Calculated properties

GeLa$_{3}$S$_{6}$ (space group Cmc2$_{1}$) by r2SCAN+rVV10 -> electrons per atom (filled shells, La 5d) 1.7, electrons per atom (filled shells, La 4f) 0.2, band centre from the valence band top (filled shells, La 4f) -2.45 eV, electrons per atom (filled shells, Ge 4s) 1.5, band centre from the valence band top (filled shells, Ge 4s) -8.52 eV, electrons per atom (filled shells, Ge 4p) 2.0
NiP (nickel monophosphide) (space group Cmc2$_{1}$), (100) facet, top layer P, then Ni by r2SCAN meta-GGA -> work function 5.1 eV
anatase titanium dioxide, neutral $\mathrm{v_{O}}$ defect, in the oxygen-rich limit by r2SCAN meta-GGA -> formation energy 4.4 eV
CaGaSi (space group I41md) by r2SCAN meta-GGA -> permittivity at 633 nm (ε1) 4.2, permittivity at 633 nm (ε2) 11